First-principles data

1. ordered Sn0.75Si0.25O2 [I-42m]: DFT (PBEsol) cell volume (24 atoms) 253.6 Å³, volume per atom 10.57 Å³
2. ErV2 [P6/mmm]: r2SCAN meta-GGA cell volume (Z = 1) 53.94 Å³
3. RbCa2TaO5 [Immm]: SevenNet-l3i5 (machine-learned potential) cell volume (Z = 2) 271.2 Å³, volume per atom 15.06 Å³
4. Ca2CrWO8 [I-4m2]: RPBE cell volume 368.6 Å³, number of atoms in the cell 24
5. Zr4CN [Cmmm]: TPSS cell volume (Z = 2) 199.1 Å³
6. ordered Mg0.25Zn0.75Se0.375S0.125Te0.5 [Fmm2]: DFT (PBEsol) cell volume 1639 Å³, number of atoms in the cell 64
7. Ba4PdPt3Te4 [C2]: r2SCAN meta-GGA cell volume (24 atoms) 702.7 Å³, volume per atom 29.28 Å³
8. MgCd4S2Se3 [R3m]: MS-PBEl cell volume (hexagonal axes) 823.7 Å³, number of formula units Z 3, volume per atom 27.46 Å³
9. palladium diantimonide [C2/c]: DFT (PBE) cell volume 321.9 Å³, number of formula units Z 4
10. CaBi3O4Br3 [I4mm]: r²SCAN+rVV10 cell volume 438.5 Å³, number of formula units Z 2, volume per atom 19.93 Å³
11. indium monotelluride [R3m]: PBE+D3 cell volume (hexagonal axes) 438.2 Å³, number of formula units Z 6
12. In3As2Sb [Imm2]: PET-MAD-S 1.6 (machine-learned potential) cell volume 365.4 Å³, number of formula units Z 2
13. Mn2FePb [P4/mmm]: HSE06 hybrid DFT (remark: doubtful) cell volume (Z = 1) 73.32 Å³
14. Y2Ni17 [R-3m]: r2SCAN meta-GGA cell volume (hexagonal axes, Z = 3) 698.2 Å³
15. SrVO3 [R-3m]: MACE-MPA-0 (machine-learned potential) cell volume (hexagonal axes) 181.1 Å³, number of formula units Z 3
16. SiS2 [Pna21]: SCAN+rVV10 cell volume (12 atoms) 257.8 Å³
17. CoGe2TeO6 [Fm-3m]: PET-OMat-S (machine-learned potential) cell volume 493.6 Å³, number of atoms in the cell 40
18. Ni2SbTe2 [P6_3/mmc]: r²SCAN+rVV10 cell volume 208.3 Å³, number of formula units Z 2
19. WMoN4 [Pmma]: r2SCAN meta-GGA cell volume 113.8 Å³, number of formula units Z 2
20. calcium scandate [Cmcm]: r2SCAN meta-GGA cell volume 331.4 Å³, number of formula units Z 4
21. Li2Ni3O6 [P-1]: r²SCAN+U cell volume 100.2 Å³, number of atoms in the cell 11, volume per atom 9.110 Å³
22. rock-salt InN [Fm-3m]: DFT (PBEsol) cell volume (8 atoms) 100.6 Å³
23. BaSc2S4O12 [P-1]: DFT (PBEsol) cell volume (19 atoms) 280.4 Å³
24. LiYbAs [Pnma]: r²SCAN+rVV10 cell volume 234.2 Å³, number of formula units Z 4, volume per atom 19.52 Å³
25. beta-molybdenum monoboride: PET-OMAD-S (machine-learned potential) cell volume 81.35 Å³, number of formula units Z 4
26. barium tetraborate [Pmn2_1]: HSE06 hybrid DFT cell volume 211.9 Å³, number of formula units Z 2
27. LiCaCrF6 [P312]: r²SCAN+U cell volume (9 atoms) 109.6 Å³, volume per atom 12.18 Å³
28. Hf2Ni [I4/mcm]: DFT (PBEsol) cell volume 207.2 Å³, number of formula units Z 4
29. RuNbO4 [I4_1md]: r2SCAN meta-GGA cell volume (Z = 4) 268.1 Å³, volume per atom 11.17 Å³
30. HfSn2O6 [Cmmm]: r2SCAN meta-GGA cell volume 441.4 Å³, number of atoms in the cell 36
31. CaPb2Bi2 [R-3m]: r2SCAN meta-GGA cell volume (hexagonal axes) 526.4 Å³, number of atoms in the cell 15
32. Na3Tl3SnO8 [R-3m]: r2SCAN meta-GGA cell volume (hexagonal axes, Z = 3) 634.9 Å³